At the DFT-r2SCAN level, NaSc(SeO3)2 (Pnma) shows a principal component of the electric field gradient at the sodium site of -0.32 ×10²¹ V/m², a quadrupole asymmetry parameter for sodium of 0.61, a Na quadrupolar coupling constant C_Q (absolute value) of 0.808 MHz, a highest pure quadrupole resonance frequency of sodium of 0.428 MHz, a principal component of the electric field gradient at the scandium site of -1.25 ×10²¹ V/m² and a quadrupole asymmetry parameter for scandium of 0.01. According to DFT-r2SCAN, Rh3PtSn4 (Pm) has a CIE L* of 79, a CIELAB a* (+ red, − green) of 0.00, a CIELAB b* (+ yellow, − blue) of 6 and a CIELAB chroma of 6. At the PET-MAD-S 1.6 (machine-learned potential) level, ordered HgSn0.5Si0.5As2 (I-42m) shows a B_0 of 62 GPa. At the DFT-r2SCAN level, Cu5Sb2 (Ibam) shows a density of states at the Fermi level with spin-orbit coupling of 0.29 per eV per atom. At the DFT-r2SCAN level, NdPd2Si (Pnma) shows a bulk resistivity times mean free path along the axis where the product is largest of 58.6 ×10⁻¹⁶ Ω m². According to DFT-HSE06, LaGaTe2 (R-3m) has a computed band gap of 0.71 eV. At the DFT-r2SCAN level, BiAmV2O8 (I-4m2) shows a ΔE to next VB (same spin) of 0.07 eV. According to DFT-r2SCAN, AgCuIrO4 (Imma) has a θ_CW of -115 K. At the DFT-r2SCAN level, EuFeOSe (P4/nmm) shows a spectral position of the reflectivity minimum of 460 nm and a reflectance at the dip minimum of 15 %. According to DFT-PBEsol, HfTa3Rh4 (Cm) (+1.6% biaxial strain in the (001) plane) has a N(E) within ~0.2 eV of E_F of 0.822 states/eV per atom, a total energy per atom referenced to zero strain of 9.601 meV atom⁻¹ and a half-trace of the in-plane stress tensor (compression negative) of 5.817 GPa. At the r²SCAN+rVV10 with HSE06 band edges level, a Be vacancy defect in Cd3BeSe4 (P-43m) shows a zero-phonon line energy E_ZPL for capture of an electron by the defect with charge -1 of 1.19 eV, a Franck–Condon shift for electron capture at charge -1 of 0.56 eV, an avg. phonon energy (e⁻ capture at q = -1) of 16 meV, a lower limit of the Huang-Rhys parameter for electron capture at q = -1 of 36.1, a classical ΔE_b for nonradiative electron capture at charge -1 of 0.17 eV and a photoluminescence peak energy for radiative recombination of a conduction-band electron with the defect in charge state -1 of 0.62 eV. According to r²SCAN+U, Cu2FeAlO5 (P-1) has an average volume per atom of 10.2 Å3/atom.